Ca2BrCl3 [C2/m] by r²SCAN+rVV10 -> electron effective mass along b 0.80 mₑ, electron effective mass at 20° from the normal to the bc plane 0.91 mₑ, electron effective mass in a direction tilted 20 degrees from the c axis 1.1 mₑ
InAl4PSb4 [I-4] by M05 -> calculated band gap 2.53 eV
Cu2B2SeS3 [C2], Cu vacancy by DD-RSH-CAM -> E(0/-1) - E_VBM 0.09 eV, E_CBM - E(0/-1) 2.80 eV
Ti3AlC [Pm-3m], +2.4% biaxial strain in the (001) plane by PET-MAD-S 1.6 (machine-learned potential) -> average volume per atom 15.0 Å^3/atom
AuFeCl5 [#2] by HSE06 -> calculated smallest direct band-gap energy E_g,dir 0.65 eV
Mg2Ba3Sb4 [#12] by r²SCAN+rVV10 -> electronic DOS at the Fermi energy 0.096 per eV per atom
Au2Cu3Pd4 [#12] by r2SCAN -> N_4d(E_F) of Pd in states/(eV·Pd atom) 0.64, N_3d(E_F) of Cu in states/(eV·Cu atom) 0.15, N_5d(E_F) of Au in states/(eV·Au atom) 0.15
C22H26Br2N2O2 [#2] by r²SCAN+rVV10 -> number of electrons in occupied 2p states per C atom 2.8, barycentre of the filled part of the C 2p band referenced to the valence band edge E_v -4.99 eV, number of electrons in occupied 1s states per H atom 0.7, barycentre of the filled part of the H 1s band referenced to the valence band edge E_v -5.41 eV, number of electrons in occupied 2p states per O atom 4.6, barycentre of the filled part of the O 2p band referenced to the valence band edge E_v -4.78 eV
Re2CdBa3O9 [#164] by r²SCAN shifted to the HSE06 gap -> ordinary refractive index at 589 nm 0.97, n (E ∥ c, λ = 589 nm) 1.71
Al2S2Te [#109] by TASK -> hole effective mass (harmonic mean over directions) 2.047 mₑ, median optical transition energy E_med 7.597 eV
Sn3AgLa2 [#69] by r2SCAN -> ⟨ε_2^inter⟩ (800–2500 nm) 27
CuPd3Sc4 [#123] by r2SCAN -> heat of formation -0.75 eV per atom
Tl2MnF4 [I4/mmm] by r²SCAN+U -> E_hull 18 meV/atom, theoretical density 7.29 g cm⁻³, formation energy with SOC -2.311 eV per atom
GaAl2SrSi [#107] by vdW-DF3-opt2 -> average volume per atom 20.5 Å^3/atom
VBe2TlF8 [#148] by r²SCAN+U -> Bader partial charge averaged over Tl sites 0.92 e, Bader partial charge averaged over Be sites 1.78 e, Bader partial charge averaged over V sites 2.17 e, Bader partial charge averaged over F sites -0.83 e
Sr4RhO6 [R-3c], (11-20) surface, ending in 2 Sr over 2 O by r2SCAN -> specific surface energy 0.89 J m⁻²
VWP4 [Cm] by r2SCAN -> maximum local magnetic moment 0.45 μB, J_s 0.08 T, spin polarization ratio at the Fermi energy (absolute value) 6 %, magnetic energy difference ΔE = E_other − E_FM (lowest-energy other order) 9 meV per magnetic atom
AuPd2Mn3 [#123] by r2SCAN -> density of states at the Fermi energy including spin-orbit interaction 0.25 per eV per atom
Ti3C2P [P63/mmc] by PET-MAD-S 1.6 (machine-learned potential) -> incompressibility 198 GPa
SnHfO4 [#65], vacancy on the oxygen sublattice, Wyckoff 4i, at 0 0.31 0 in direct coordinates by r²SCAN with HSE06 band edges -> ZPL for capture of a valence-band hole (initial charge state +1) 2.48 eV, average phonon energy for hole capture in charge state +1 53 meV
LiAsF6·3H2O [#186] by r2SCAN -> Kurtz–Perry effective second-harmonic generation coefficient d_KP 0.32 pm/V, max. d_SHG (all polarizations parallel) 0.52 pm/V, Miller coefficient 0.307 pm/V
Y2CaO4 [#227] by MACE-MPA-0+D3(BJ) (machine-learned potential) -> G_Hill 41.66 GPa, Young's modulus (Voigt–Reuss–Hill average) 111.2 GPa, C11 146.9 GPa, C12 94.10 GPa, C44 56.58 GPa, VRH Poisson's ratio 0.334
Gd6Cs2N2Te7 [#12] by r²SCAN+rVV10 -> shear modulus 16.6 GPa, E 42.9 GPa, Poisson ratio 0.30, theoretical density 6.26 g cm⁻³, bulk modulus 34.0 GPa, universal anisotropy index A^U 0.60
C4H9CuNO3 [P21/c] by HSE06 -> maximum absolute local magnetic moment on Cu (atomic-sphere integration) 0.72 μB
C24H20BNa [#121] by r2SCAN -> n_o 1.693, refractive index for polarisation parallel to the c-axis 1.627
non-crystalline Hf18.18Si18.18N18.18O45.45, chlorine interstitial, averaged over sites by HSE06 (remark: this method missed its lab check in oxides; a learned potential made the glass) -> unrelaxed charge transition level from E_VBM, 0 → -1 in the 0 geometry 2.67 eV, vertical defect level below E_c, charge state 0 to -1 1.68 eV
Y3As2Se [#71] by r2SCAN -> N_4d(E_F) of Y in states/(eV·Y atom) 0.42, N_4s(E_F) of As in states/(eV·As atom) 0.002, N_4p(E_F) of As in states/(eV·As atom) 0.072, N_4p(E_F) of Se in states/(eV·Se atom) 0.055
V(110)/YF3(111) by r²SCAN+rVV10 (remark: this method failed a lab check: a work of adhesion's change between two substrates) -> interfacial work of separation 1.12 J m⁻², work of adhesion (lesser of the work of separation and twice the metal surface energy) 1.12 J m⁻², equilibrium wetting angle θ_eq 128 deg
NiTi2 [#227] by r2SCAN -> interband contribution to ε_2 at 3 eV 24, interband contribution to ε_2 at 5 eV 9.1
Mn4C3N [P-6m2], double counting: fixed, bands: pbesol, kelvin: 600 by PBEsol+DMFT at 600 K with a fixed double counting, paramagnetic -> DMFT bandgap E_g in the PM phase 0.0 eV, DMFT mass enhancement 1/Z 1.33, γ_DMFT per f.u. 11.2 mJ/(mol K²), maximum persistent local magnetic moment along one axis in the paramagnetic state (DMFT) 0.21 μB, largest single-axis instantaneous local moment from dynamical mean-field theory 1.88 μB
TaTi3 [#59] by PBEsol -> average volume per atom 16.9 Å^3/atom
PdSeO3 [#12], evaluated at temperature T = 300 K by r²SCAN+rVV10 -> a-axis lattice thermal conductivity of a single 100 nm grain 2.5 W/m-K, lattice thermal conductivity along the b axis within a single 100 nm grain 6.1 W/m-K, phonon thermal conductivity in the c direction inside one 100 nm grain 1.6 W/m-K